First-principles data

[DFT (r2SCAN)] IrGe4 (space group Ccce): nearest-neighbour Ir–Ge distance = 2.54 angstrom
[r2SCAN+rVV10] tetragonal Hf3Te2 (001)/orthorhombic Rh2O3 (100) interface: minimum distance across the interface d_min = 2.62 angstrom, interfacial dipole energy = -0.82 eV